First-principles data

Within HSE06, Cl_O in orthorhombic Nb₂MgO₆ in No. 60 (crystallographic site 8d, x/a = 0.08, y/b = 0.12, z/c = 0.59) (remark: further charges may be stable) is found to have a ZPL energy for hole capture by the 0 charge state of 3.82 eV, a Franck–Condon shift for hole capture at charge 0 of 1.06 eV, a mean energy of the phonons coupled to hole capture by a centre of charge 0 of 75 meV, a lower bound to the Huang-Rhys S factor for hole capture at a centre in charge state 0 of 14.0, a classical barrier ΔEb for non-radiative hole capture in the 0 charge state of 1.80 eV and a vertical emission energy for radiative hole capture by the 0 state of 2.76 eV. Within r2SCAN+rVV10 with HSE06 band edges, F on Se's site in CsAsSe2 in Pbca (site 8c at 0.14 0.03 0.42) is found to have a ZPL of the conduction-band-to-defect transition (initial charge state 0) of 0.79 eV, a structural relaxation energy after a defect of charge 0 captures an electron of 0.32 eV, an average phonon energy ⟨ħω⟩ for electron trapping at a defect of charge 0 of 20 meV, a Huang–Rhys factor S (lower bound, electron capture, q = 0) of 15.7, a classical electron capture barrier ΔEb (initial charge 0) of 0.18 eV and a PL band maximum ħω_max for radiative capture of a CBM electron in charge state 0 of 0.47 eV. Within r2SCAN+rVV10 with HSE06 band edges, v_Se in triclinic Sb₁₆Se₂₁S₃ in No. 2 (Wyckoff position 2i (0.39, 0.7, 0.71)) (remark: further charges may be stable) is found to have a ZPL of the conduction-band-to-defect transition (initial charge state +1) of 0.96 eV, a structural relaxation energy after a defect of charge +1 captures an electron of 0.53 eV, an average phonon energy ⟨ħω⟩ for electron trapping at a defect of charge +1 of 12 meV, a Huang–Rhys factor S (lower bound, electron capture, q = +1) of 45.9, a classical electron capture barrier ΔEb (initial charge +1) of 0.09 eV and a PL band maximum ħω_max for radiative capture of a CBM electron in charge state +1 of 0.43 eV. Within r2SCAN+rVV10 with HSE06 band edges, Cuᵢ in triclinic SnPF₇ in No. 1 (remark: further charges may be stable) is found to have a ZPL energy for hole capture by the -1 charge state of 3.92 eV, a Franck–Condon shift for hole capture at charge -1 of 1.36 eV, a mean energy of the phonons coupled to hole capture by a centre of charge -1 of 43 meV, a lower bound to the Huang-Rhys S factor for hole capture at a centre in charge state -1 of 31.8 and a vertical emission energy for radiative hole capture by the -1 state of 2.56 eV. Pd_Na in orthorhombic PdNa₂O₂ in No. 71 was studied in r2SCAN with HSE06 band edges, where its ZPL energy for hole capture by the -1 charge state equals 1.77 eV, its Franck–Condon shift for hole capture at charge -1 equals 0.37 eV, its mean energy of the phonons coupled to hole capture by a centre of charge -1 equals 38 meV and its vertical emission energy for radiative hole capture by the -1 state equals 1.40 eV. W_Ta in LiNbO3-type TaLiO₃ was studied in DD-RSH-CAM, where its ZPL energy for hole capture by the 0 charge state equals 4.57 eV, its Franck–Condon shift for hole capture at charge 0 equals 1.25 eV, its mean energy of the phonons coupled to hole capture by a centre of charge 0 equals 93 meV, its lower bound to the Huang-Rhys S factor for hole capture at a centre in charge state 0 equals 13.5, its classical barrier ΔEb for non-radiative hole capture in the 0 charge state equals 2.19 eV and its vertical emission energy for radiative hole capture by the 0 state equals 3.32 eV. Within r2SCAN+rVV10 with HSE06 band edges, I_Se in triclinic InSe₃ in No. 1 (Wyckoff position 1a (0.56, 0.9, 0.86)) is found to have a ZPL energy for hole capture by the -1 charge state of 0.72 eV, a Franck–Condon shift for hole capture at charge -1 of 0.40 eV, a mean energy of the phonons coupled to hole capture by a centre of charge -1 of 9 meV, a lower bound to the Huang-Rhys S factor for hole capture at a centre in charge state -1 of 44.8 and a classical barrier ΔEb for non-radiative hole capture in the -1 charge state of 0.07 eV. Within HSE06, Scᵢ in zircon-type VScO₄ in No. 141 (remark: further charges may be stable) is found to have a ZPL energy for hole capture by the +2 charge state of 2.44 eV, a Franck–Condon shift for hole capture at charge +2 of 1.30 eV, a mean energy of the phonons coupled to hole capture by a centre of charge +2 of 80 meV, a lower bound to the Huang-Rhys S factor for hole capture at a centre in charge state +2 of 16.3, a classical barrier ΔEb for non-radiative hole capture in the +2 charge state of 0.25 eV and a vertical emission energy for radiative hole capture by the +2 state of 1.14 eV. Cl_O in fergusonite NbLaO₄ (crystallographic site 8f, atomic coordinates (0.24, 0.47, 0.18)) was studied in r2SCAN with HSE06 band edges (remark: further charges may be stable), where its ZPL energy for hole capture by the 0 charge state equals 3.82 eV, its Franck–Condon shift for hole capture at charge 0 equals 0.95 eV, its mean energy of the phonons coupled to hole capture by a centre of charge 0 equals 71 meV, its lower bound to the Huang-Rhys S factor for hole capture at a centre in charge state 0 equals 13.3, its classical barrier ΔEb for non-radiative hole capture in the 0 charge state equals 2.18 eV and its vertical emission energy for radiative hole capture by the 0 state equals 2.87 eV. Within r2SCAN with HSE06 band edges, Oᵢ in monoclinic GeTa₂O₆ in No. 9 is found to have a ZPL of the conduction-band-to-defect transition (initial charge state +2) of 2.03 eV and a structural relaxation energy after a defect of charge +2 captures an electron of 1.55 eV. Within r2SCAN with HSE06 band edges, interstitial H in Sn3O4 in P42/mbc is found to have a ZPL energy for hole capture by the -1 charge state of 1.31 eV, a Franck–Condon shift for hole capture at charge -1 of 0.61 eV, a mean energy of the phonons coupled to hole capture by a centre of charge -1 of 41 meV, a lower bound to the Huang-Rhys S factor for hole capture at a centre in charge state -1 of 14.9, a classical barrier ΔEb for non-radiative hole capture in the -1 charge state of 0.20 eV and a vertical emission energy for radiative hole capture by the -1 state of 0.70 eV. Within r2SCAN with HSE06 band edges, F_O in rhombohedral Sr₆YAlB₆O₁₈ in No. 148 (crystallographic site 18f, atomic coordinates (0.01, 0.26, 0.2)) (remark: further charges may be stable) is found to have a ZPL energy for hole capture by the -1 charge state of 5.13 eV, a Franck–Condon shift for hole capture at charge -1 of 2.65 eV, a mean energy of the phonons coupled to hole capture by a centre of charge -1 of 77 meV, a lower bound to the Huang-Rhys S factor for hole capture at a centre in charge state -1 of 34.4, a classical barrier ΔEb for non-radiative hole capture in the -1 charge state of 0.58 eV and a vertical emission energy for radiative hole capture by the -1 state of 2.47 eV. Within HSE06, Zn_Se in sphalerite ZnSe is found to have a ZPL energy for hole capture by the +1 charge state of 1.42 eV, a Franck–Condon shift for hole capture at charge +1 of 0.57 eV, a mean energy of the phonons coupled to hole capture by a centre of charge +1 of 19 meV, a lower bound to the Huang-Rhys S factor for hole capture at a centre in charge state +1 of 30.8, a classical barrier ΔEb for non-radiative hole capture in the +1 charge state of 0.31 eV and a vertical emission energy for radiative hole capture by the +1 state of 0.85 eV. Within r2SCAN with HSE06 band edges, v_O in ZrHfO₄ in No. 115 (Wyckoff position 2g (0, 0.5, 0.2)) (remark: further charges may be stable) is found to have a ZPL energy for hole capture by the 0 charge state of 4.53 eV, a Franck–Condon shift for hole capture at charge 0 of 1.17 eV, a mean energy of the phonons coupled to hole capture by a centre of charge 0 of 47 meV, a lower bound to the Huang-Rhys S factor for hole capture at a centre in charge state 0 of 25.2, a classical barrier ΔEb for non-radiative hole capture in the 0 charge state of 2.39 eV and a vertical emission energy for radiative hole capture by the 0 state of 3.35 eV. Within r2SCAN with HSE06 band edges, C on Sb's site in half-Heusler HfCoSb in F-43m is found to have a ZPL of the conduction-band-to-defect transition (initial charge state 0) of 1.08 eV, a structural relaxation energy after a defect of charge 0 captures an electron of 0.32 eV, an average phonon energy ⟨ħω⟩ for electron trapping at a defect of charge 0 of 19 meV, a Huang–Rhys factor S (lower bound, electron capture, q = 0) of 16.6, a classical electron capture barrier ΔEb (initial charge 0) of 0.44 eV and a PL band maximum ħω_max for radiative capture of a CBM electron in charge state 0 of 0.76 eV. Oᵢ in orthorhombic Au₂O₃ in No. 43 was studied in r2SCAN with HSE06 band edges, where its ZPL of the conduction-band-to-defect transition (initial charge state +1) equals 2.14 eV, its structural relaxation energy after a defect of charge +1 captures an electron equals 0.75 eV, its average phonon energy ⟨ħω⟩ for electron trapping at a defect of charge +1 equals 25 meV, its Huang–Rhys factor S (lower bound, electron capture, q = +1) equals 29.9, its classical electron capture barrier ΔEb (initial charge +1) equals 0.64 eV and its PL band maximum ħω_max for radiative capture of a CBM electron in charge state +1 equals 1.39 eV. Within r2SCAN with HSE06 band edges, Snᵢ in tetragonal Sn₂TiO₄ in No. 135 (remark: further charges may be stable) is found to have a ZPL of the conduction-band-to-defect transition (initial charge state +4) of 1.06 eV, a structural relaxation energy after a defect of charge +4 captures an electron of 0.50 eV, an average phonon energy ⟨ħω⟩ for electron trapping at a defect of charge +4 of 46 meV, a Huang–Rhys factor S (lower bound, electron capture, q = +4) of 10.8, a classical electron capture barrier ΔEb (initial charge +4) of 0.16 eV and a PL band maximum ħω_max for radiative capture of a CBM electron in charge state +4 of 0.56 eV. Ni_Lu in monoclinic Y₃LuO₆ in No. 5 (Wyckoff position 2a (0, 0, 0)) was studied in r2SCAN with HSE06 band edges (remark: further charges may be stable), where its ZPL of the conduction-band-to-defect transition (initial charge state 0) equals 3.74 eV, its structural relaxation energy after a defect of charge 0 captures an electron equals 0.83 eV, its average phonon energy ⟨ħω⟩ for electron trapping at a defect of charge 0 equals 63 meV, its Huang–Rhys factor S (lower bound, electron capture, q = 0) equals 13.2, its classical electron capture barrier ΔEb (initial charge 0) equals 2.57 eV and its PL band maximum ħω_max for radiative capture of a CBM electron in charge state 0 equals 2.92 eV. Within r2SCAN+rVV10 with HSE06 band edges, Co_Cd in hexagonal CdS in No. 186 (Wyckoff position 2a (0, 0, 0)) (remark: further charges may be stable) is found to have a ZPL of the conduction-band-to-defect transition (initial charge state +1) of 1.98 eV, a structural relaxation energy after a defect of charge +1 captures an electron of 0.24 eV, an average phonon energy ⟨ħω⟩ for electron trapping at a defect of charge +1 of 35 meV, a Huang–Rhys factor S (lower bound, electron capture, q = +1) of 7.0, a classical electron capture barrier ΔEb (initial charge +1) of 3.07 eV and a PL band maximum ħω_max for radiative capture of a CBM electron in charge state +1 of 1.74 eV. Sb on Te's site in Na4MgTeO6 in C2 was studied in r2SCAN with HSE06 band edges (remark: further charges may be stable), where its ZPL of the conduction-band-to-defect transition (initial charge state 0) equals 2.60 eV, its structural relaxation energy after a defect of charge 0 captures an electron equals 1.47 eV, its average phonon energy ⟨ħω⟩ for electron trapping at a defect of charge 0 equals 55 meV, its Huang–Rhys factor S (lower bound, electron capture, q = 0) equals 26.6, its classical electron capture barrier ΔEb (initial charge 0) equals 0.21 eV and its PL band maximum ħω_max for radiative capture of a CBM electron in charge state 0 equals 1.12 eV. F_O in trigonal SnB₂O₃F₂ in No. 157 was studied in r2SCAN+rVV10 with HSE06 band edges (remark: further charges may be stable), where its ZPL energy for hole capture by the 0 charge state equals 4.16 eV, its Franck–Condon shift for hole capture at charge 0 equals 1.17 eV, its mean energy of the phonons coupled to hole capture by a centre of charge 0 equals 63 meV, its lower bound to the Huang-Rhys S factor for hole capture at a centre in charge state 0 equals 18.4, its classical barrier ΔEb for non-radiative hole capture in the 0 charge state equals 1.93 eV and its vertical emission energy for radiative hole capture by the 0 state equals 3.00 eV. Within r2SCAN with HSE06 band edges, v_F in tetragonal GaSr₂BaO₄F in No. 140 is found to have a ZPL energy for hole capture by the 0 charge state of 3.64 eV, a Franck–Condon shift for hole capture at charge 0 of 0.96 eV, a mean energy of the phonons coupled to hole capture by a centre of charge 0 of 41 meV, a lower bound to the Huang-Rhys S factor for hole capture at a centre in charge state 0 of 23.2, a classical barrier ΔEb for non-radiative hole capture in the 0 charge state of 1.87 eV and a vertical emission energy for radiative hole capture by the 0 state of 2.68 eV. Within r2SCAN with HSE06 band edges, v_S in monoclinic Ca₂P₂S₆ in No. 14 (Wyckoff 4e, x = 0.27, y = 0.69, z = 0.95) (remark: further charges may be stable) is found to have a ZPL of the conduction-band-to-defect transition (initial charge state +1) of 3.39 eV, a structural relaxation energy after a defect of charge +1 captures an electron of 0.87 eV, an average phonon energy ⟨ħω⟩ for electron trapping at a defect of charge +1 of 42 meV, a Huang–Rhys factor S (lower bound, electron capture, q = +1) of 20.7, a classical electron capture barrier ΔEb (initial charge +1) of 1.80 eV and a PL band maximum ħω_max for radiative capture of a CBM electron in charge state +1 of 2.51 eV. Within r2SCAN with HSE06 band edges, v_W in orthorhombic W₂Bi₂O₉ in No. 60 is found to have a ZPL of the conduction-band-to-defect transition (initial charge state -5) of 1.80 eV, a structural relaxation energy after a defect of charge -5 captures an electron of 1.10 eV, an average phonon energy ⟨ħω⟩ for electron trapping at a defect of charge -5 of 47 meV, a Huang–Rhys factor S (lower bound, electron capture, q = -5) of 23.5, a classical electron capture barrier ΔEb (initial charge -5) of 0.11 eV and a PL band maximum ħω_max for radiative capture of a CBM electron in charge state -5 of 0.70 eV.